According to r2SCAN+rVV10, C16H16CaO5S in #36 has a cell volume per atom of 10.2 Å³/atom. At the r2SCAN level, Nd3CuSnS7 in P63 (remark: signs depend on the cell's orientation) shows an electronic contribution to the electro-optic coefficient r33 of 0.39 pm/V, an electronic contribution to the electro-optic coefficient r13 of 0.16 pm/V, an electronic contribution to the electro-optic coefficient r51 of 0.16 pm/V and an electronic contribution to the electro-optic coefficient r41 of 0.00 pm/V. According to r2SCAN+rVV10, CaNd2Po4 in #10 has a b-axis hole effective mass of 0.41 m_0, a hole effective mass at 3 degrees from the direction perpendicular to the ab plane of 0.50 m_0 and a hole effective mass mh* at 3° from [100] of 0.54 m_0. At the r2SCAN level, Mg3PdAg2 in #164 shows a mean Bader charge on magnesium atoms of 1.57 e, a mean Bader charge on palladium atoms of -1.86 e and a mean Bader charge on silver atoms of -1.42 e. At the r2SCAN+rVV10 level, SiTeSe glass (atomic ratio Si:Te:Se = 5:49:46) (remark: a learned potential made the glass) shows a cv (harmonic, 100 K) of 0.192 J/(g K), a cv (harmonic, 150 K) of 0.217 J/(g K), a cv (harmonic, 200 K) of 0.229 J/(g K), a cv (harmonic, 250 K) of 0.235 J/(g K), a cv (harmonic, 300 K) of 0.239 J/(g K) and a cv (harmonic, 400 K) of 0.243 J/(g K). According to rev-vdW-DF2, tribarium diantimonide (Ba3Sb2) in #164 has a formation enthalpy of -1.05 eV/atom. When Ba3Sb2 (phase not stated) is measured, the formation enthalpy is -733 kJ/mol. According to r2SCAN + spin-orbit coupling, n-type carriers in alpha-Ga4GeO8 in #12 has a Seebeck coefficient at 900 K and a carrier concentration of 1e+18 cm⁻³ of -477 μV K⁻¹, a Seebeck coefficient at 900 K and a carrier concentration of 1e+19 cm⁻³ of -282 μV K⁻¹ and a Seebeck coefficient at 900 K and a carrier concentration of 1e+20 cm⁻³ of -114 μV K⁻¹. According to r2SCAN+U, Cs3Li2CeBr8 in #164 has a spin splitting between the valence band edges of 0.22 eV and a width of the fully spin-polarized energy window above the CBM of 0.86 eV. According to r2SCAN, Ag2Ru2O7 in #12 has a theoretical electronic band gap of 0.38 eV. According to r2SCAN, silver hexafluorophosphate (AgPF6) in #148 has an elastic tensor component C15 of 7.2 GPa. At the LDA level, Bi3SbS3 in #11 (+2% biaxial strain in the (100) plane, other dimensions held) shows a directional harmonic mean hole mass ⟨1/mh*⟩⁻¹ of 0.443 m_0. According to r2SCAN+SOC, the (100) surface of Ag5Al3 in C2/m (4.6 Å film) has an average DOS within approximately ±0.2 eV of the Fermi level of 0.364 states/eV per atom. At the r2SCAN level, the ScPd/Ga2AsP (110) contact shows an interfacial energy γ of 0.09 J m⁻². At the r2SCAN+U level, Cs4Co3F10 in #2 (at 300 K) shows a lattice thermal conductivity κL of an individual 100 nm crystallite along the a axis of 0.77 W/mK, a lattice contribution to the thermal conductivity along b within one grain of size 100 nm of 0.55 W/mK and a lattice thermal conductivity along the c axis within a single 100 nm grain of 0.77 W/mK. At the r2SCAN+rVV10 level, ordered CdTe0.2S0.8 in #160 shows an electron DOS effective mass of 0.12 m_0, an effective conduction band density of states (300 K) of 1e+18 cm^-3, an energy separation to the next conduction band of 1.00 eV, a valence-band hole effective mass of 0.73 m_0, a valence band DOS mass of 1.8 m_0 and a valence band effective density of states Nv at 300 K of 5.8e+19 cm^-3. At the r2SCAN level, Ga3AlN3As in #6 (+1.2% biaxial strain in the (001) plane) shows a unit cell dimension a of 5.542 Å, a cell length b of 3.393 Å, a unit cell dimension c of 5.841 Å, a mass per unit volume of 5.339 g/cc, a mean nearest-neighbour distance of 2.017 Å and a distance from arsenic to the closest atom in its first coordination shell of 2.286 Å. At the r2SCAN+rVV10 level, Sc5BiSb4 in #71 shows a formation enthalpy of -1.07 eV/atom. According to SOGGA, a Ge-for-C substitution (site 4 of 4) in ordered Ta1.75Nb0.25C in #156 (1 in 16) has a theoretical energy gap between occupied and unoccupied states of 0.000 eV. At the r2SCAN with HSE06 band edges level, a Mo-for-Te substitution in beta-tellurium trioxide shows a number of singly occupied orbitals in the +3 charge state of 1, a number of singly occupied orbitals in the +2 charge state of 0.00 and a number of singly occupied orbitals in the 0 charge state of 0.00. According to r2SCAN, Ca2MnIr3Si4 in #115 has a formation enthalpy of -0.82 eV/atom. At the r2SCAN+rVV10 level, LaTaS4 in I41/amd shows a hole effective mass mh* in the (001) plane of 1.7 m_0 and an effective mass of holes in the c direction of 1.4 m_0. At the r2SCAN level, SrSn4 in #63 shows a Drude plasma energy ħΩ_p of 5.44 eV, a square root of the mean-square Fermi velocity of 8.21 ×10⁵ m/s, a resistivity–mean free path product (ρλ) of 14.8 ×10⁻¹⁶ Ω m², a ħω_p,min of 4.85 eV, a largest intraband plasma frequency of 6.20 eV and a resistivity × MFP along the best axis of 12.0 ×10⁻¹⁶ Ω m². At the r2SCAN level, α-lanthanum sulfide shows a high-frequency dielectric constant ε∞ (r2SCAN) of 6.89. In the lab, La2S3 (γ, Th3P4-defect structure, I-43d) shows an electronic permittivity of 7. According to r2SCAN, Ba4CmIr3O12 in C2/m has a magnitude of the Cm spin magnetic moment with spin-orbit coupling of 5.87 μ_B.